SrEr2S4 in Pnma, at 300 K; r²SCAN; median group velocity of heat-carrying phonons along the direction of lowest thermal conductivity 1.6 km/s; median phonon scattering time for heat-carrying modes in the direction of poorest heat conduction 18 ps
CaPd3Ge in P4mm; r²SCAN; calculated band gap 0.00 eV
Sr3CuAg2 in Pnma; r²SCAN+rVV10; magnetic moment 0.00 μB/atom
Ni2Pd in I4/mmm; r²SCAN; shear modulus μ 81.0 GPa; Young's modulus of elasticity 214 GPa; Poisson's ratio 0.32; ρ 10.2 g/cc; bulk modulus −V(∂P/∂V) 201 GPa; universal anisotropic index 1.2
Be4CdTe5 in I-4m2, +1.6% uniaxial strain along [001]; PBEsol; wavenumber of the lowest-lying optical phonon at the Brillouin zone centre (negative if imaginary) 39.80 1/cm
Ru2TiSn in P4/mmm; r²SCAN; mean Bader basin volume V_Bader of Ru 18.3 Å^3; mean Bader basin volume V_Bader of Ti 9.4 Å^3; mean Bader basin volume V_Bader of Sn 15.2 Å^3
Nb3Si in I-4; HSE06; near-Fermi-level density of states (DOS, window half-width ≈ 0.4 eV) 0.591 states/eV per atom
1T-ZrS2; BEEF-vdW; ΔH_f -1.58 eV/atom [experimental value: formation enthalpy -577.39 kJ/mol, or -1.9948 eV/atom (α, 298 K)]
Rb2CdTiS4 in Pmmn; r²SCAN+rVV10; distance to the convex hull 83 meV/atom; cohesion energy 3.85 eV/atom; ρ 3.20 g/cc
lutetium oxide (110) covered by xenon (110); r²SCAN+rVV10; work of separation 0.201 J m-2; shortest film–substrate distance 3.33 Å; dipole-induced potential shift at the interface -0.296 eV
CaAgAsO4 in I-4; r²SCAN; ΔH_f -1.73 eV/atom
Hf2SnPtS8 in P3m1; HLE17; electron band mass 0.67 m_e
Y2Au3Si in R-3m; HSE06; calculated band gap 0.00 eV
C8H4F3N in P21/c; r²SCAN+rVV10; 2p orbital population per F atom (occupied states) 5.2; occupied F 2p band centre relative to the VBM -5.20 eV
LaAg3 in Pmmn; r²SCAN; PDOS(E_F) of lanthanum 5d orbitals per eV per atom of La 0.97; PDOS(E_F) of lanthanum 4f orbitals per eV per atom of La 0.097; PDOS(E_F) of silver 4d orbitals per eV per atom of Ag 0.036
Pd5Se4 in P21/c; r²SCAN; ΔH_f -0.33 eV/atom
PbBi5O7(NO3)4F in P1, no spin; optB86b-vdW; ρ 6.95 g/cc
ordered Ba0.5Sr0.5TiN2 in P4mm; r²SCAN; average self-force constant of Ba 110 N/m; average self-force constant of Sr 80 N/m; average self-force constant of Ti 386 N/m; average self-force constant of N 197 N/m
SiP2O7 in Pa-3; B3LYP; ΔH_f -2.41 eV/atom
CuCrO2 in C2/m; r²SCAN+U; AFM–PM transition temperature T_N 10 K; magnetic transition temperature from mean-field theory (MFT) 34 K; T_CW -43 K [experimental value: CuCrO2 (R-3m): Curie-Weiss temperature -199 K; CuCrO2 (delafossite, R-3m): Néel temperature 24 K (incommensurate helical order)]
Cs2ScAlC4O12 in P-1; r²SCAN (remark: doubtful); hole effective mass (harmonic mean over directions) 3.906 m_e
Sr2LaPaO6 in P21/c; r²SCAN; 5f orbital population per Pa atom (occupied states) 1.5; occupied Pa 5f band centre relative to the VBM -1.26 eV; 2p orbital population per O atom (occupied states) 4.9; occupied O 2p band centre relative to the VBM -1.45 eV
C6H5FN2 in P-1; r²SCAN+D4 (remark: doubtful); hole effective mass (harmonic mean over directions) 4.407 m_e
linarite (PbCu(SO4)(OH)2); r²SCAN+rVV10; nearest-neighbour H–O distance 0.97 Å; nearest-neighbour S–O distance 1.47 Å; nearest-neighbour Cu–O distance 1.92 Å; nearest-neighbour Pb–O distance 2.36 Å